PdNi2Si3 (P4mm) | DFT-LDA | cell volume V (Z = 2) 144.7 Å³ | volume per atom 12.06 Å³
VMo3 (P4/mmm) | MACE-MPA-0 (machine-learned potential) | cell volume V 60.96 Å³ | number of formula units Z 1
Ta3CN2 (R32) | DFT-LDA | cell volume V (hexagonal axes, 18 atoms) 192.4 Å³ | volume per atom 10.69 Å³
LiCrS2 (Fd-3m) | DFT (r2SCAN) | cell volume V 1009 Å³ | number of formula units Z 16 | volume per atom 15.76 Å³
Ba2ZrSnO6 (Fm-3m) | DFT (r2SCAN) | cell volume V 578.3 Å³ | number of atoms in the cell 40 | volume per atom 14.46 Å³
PbGeSO6 (P312) | DFT (r2SCAN) | cell volume V 108.1 Å³ | number of atoms in the cell 9
PbCrPuO6 (P-31c) | r²SCAN+U | cell volume V 259.9 Å³ | number of atoms in the cell 18
BeCd2 (C2/c) | DFT (PBEsol) | cell volume V (Z = 4) 201.6 Å³
ScCu2AlO4 (C2/m) | DFT (PBEsol) | cell volume V (16 atoms) 180.6 Å³
VB (Pnma) | DFT (r2SCAN) | cell volume V (Z = 4) 71.92 Å³ | volume per atom 8.990 Å³
Na4SnGeBr2Cl6 (P1) | r²SCAN+rVV10 | cell volume V (14 atoms) 361.8 Å³
AsNbSe4 (Cmmm) | DFT (PBE) | cell volume V (Z = 2) 301.8 Å³
Ca4Ag16BiSb3 (P-43m) | hybrid DFT (HSE06) | cell volume V 516.4 Å³ | number of formula units Z 1
WFePt2 (Pmmn) | DFT (r2SCAN) | cell volume V 115.1 Å³ | number of formula units Z 2 | volume per atom 14.39 Å³
Y3Ni2Cu9 (Immm) | DFT (r2SCAN) | cell volume V (Z = 2) 424.5 Å³
Mn6Fe3Co2Ni (Cm) | MEAM (force field) | cell volume V (48 atoms) 566.3 Å³
CaZn4Te5 (I-4m2) | DFT (r2SCAN) | cell volume V (Z = 2) 625.0 Å³
Cs2NaYCl6 (Fm-3m) | DFT (PBEsol) | cell volume V 1210 Å³ | number of formula units Z 4 | volume per atom 30.24 Å³
Ga2RuO5 (P2/m) | DFT (r2SCAN) | cell volume V 672.0 Å³ | number of atoms in the cell 64
antiperovskite Sr3SnO (Pm-3m) | DFT-LDA | cell volume V 126.9 Å³ | number of formula units Z 1 | volume per atom 25.39 Å³
Pb2Sn2MgS5 (R3m) | MACE-MPA-0 (machine-learned potential) | cell volume V (hexagonal axes, Z = 3) 735.0 Å³
Ti6Ni2N (C2/m) | DFT (r2SCAN) | cell volume V 252.2 Å³ | number of formula units Z 2 | volume per atom 14.01 Å³
Sc3FeC4 (Immm) | DFT (r2SCAN) | cell volume V 179.4 Å³ | number of formula units Z 2
BaPbTa15O32 (R3) | DFT (PBEsol) | cell volume V (hexagonal axes) 1854 Å³ | number of atoms in the cell 147